Computed values

Within DFT (PBEsol), TaMo6 (#139) is found to have a conventional cell volume of 218.7 Å³, a number of atoms in the cell of 14 and a volume per atom of 15.62 Å³. MnAlSi (#107) was studied in DFT (r2SCAN), where its unit cell volume (6 atoms) equals 71.25 Å³. K2LaYO4 (#10) was studied in vdW-DF3-opt2, where its unit cell volume equals 136.9 Å³ and its number of atoms in the cell equals 8. Zr4S7Se (#6) was studied in PBE+D3(BJ), where its conventional cell volume equals 269.9 Å³, its number of atoms in the cell equals 12 and its volume per atom equals 22.49 Å³. PdNi3 (#166) was studied in PET-OMat-S (machine-learned potential), where its unit cell volume (hexagonal axes) equals 145.0 Å³, its number of formula units Z equals 3 and its volume per atom equals 12.09 Å³. Cs2InBi (I41cd) was studied in DFT (r2SCAN), where its cell volume V (Z = 16) equals 3112 Å³ and its volume per atom equals 48.62 Å³. Cr2Rh (#227) was studied in DFT (r2SCAN), where its volume of the unit cell (Z = 8) equals 289.7 Å³. CaMg2Bi2 (P-3m1) was studied in HSEsol, where its unit cell volume (5 atoms) equals 146.8 Å³ and its volume per atom equals 29.37 Å³. Within hybrid DFT (HSE06), Rh2WO6 (#136) is found to have a unit-cell volume of 191.9 Å³ and a number of formula units Z of 2. Within hybrid DFT (HSE06), PbAl4Sb4S (#160) is found to have a cell volume (hexagonal axes, Z = 3) of 915.6 Å³. Within DFT (PBEsol), BaSrTi2O6 (#8) is found to have a volume of the unit cell (20 atoms) of 245.6 Å³. BaGeTeO6 (#149) was studied in hybrid DFT (HSE06), where its cell volume V (9 atoms) equals 131.6 Å³ and its volume per atom equals 14.62 Å³. Within PET-OMat-S (machine-learned potential), Ga2AlN2Sb (Cm) is found to have a unit cell volume (12 atoms) of 189.4 Å³. Ti2Si (#140) was studied in DFT (PBEsol), where its cell volume V (12 atoms) equals 181.6 Å³. Mg2ScPd3 (P4/mmm) was studied in DFT (r2SCAN), where its conventional cell volume equals 98.97 Å³ and its number of atoms in the cell equals 6. Within DFT (PBEsol), NbMo (#166) is found to have a unit cell volume (hexagonal axes, Z = 3) of 100.5 Å³ and a volume per atom of 16.76 Å³. CrAsO3 (R-3) was studied in r2SCAN+rVV10, where its unit cell volume (hexagonal axes) equals 385.8 Å³ and its number of formula units Z equals 6. LaRu3Si2 (#191) was studied in revTPSS, where its volume of the conventional unit cell (Z = 1) equals 98.37 Å³. Sc4ZrCu (#123) was studied in DFT (PBEsol), where its volume of the conventional unit cell equals 126.7 Å³, its number of formula units Z equals 1 and its volume per atom equals 21.11 Å³. Within DFT (r2SCAN), Er5Au2Bi (#140) is found to have a unit-cell volume (32 atoms) of 831.7 Å³. CsK3Zn2Se4 (#8) was studied in PET-MAD-S 1.6 (machine-learned potential), where its conventional cell volume equals 623.9 Å³ and its number of formula units Z equals 2. Within DFT (r2SCAN), Ti2Co4GeAl (P4/mmm) is found to have a volume of the unit cell of 98.88 Å³, a number of atoms in the cell of 8 and a volume per atom of 12.36 Å³. Ag5Au2Al (Pbam) was studied in DFT (r2SCAN), where its unit cell volume (Z = 2) equals 272.2 Å³ and its volume per atom equals 17.01 Å³. Within DFT (r2SCAN), GeSi5 (#156) is found to have a conventional cell volume (Z = 1) of 123.0 Å³.